DFT results

r2SCAN+rVV10 gives the BaO-terminated BaTiO$_{3}$(001)–Fe(110) interface (remark: this method failed a lab check: a work of adhesion's change between two substrates) an ideal work of separation (W$_{sep}$) of 0.65 J/m^2, an adhesion energy W$_{ad}$ (capped at twice the metal's surface energy) of 0.65 J/m^2 and a wetting angle θ of 140 degrees.
r2SCAN+SOC predicts that free holes in MoZnO$_{4}$ (space group C2/c) has a 900 K Seebeck coefficient when doped to 1e+18 carriers per cubic centimeter of 833 uV/K, a 900 K Seebeck coefficient when doped to 1e+19 carriers per cubic centimeter of 634 uV/K, a 900 K Seebeck coefficient when doped to 1e+20 carriers per cubic centimeter of 437 uV/K and a 900 K Seebeck coefficient when doped to 1e+21 carriers per cubic centimeter of 245 uV/K.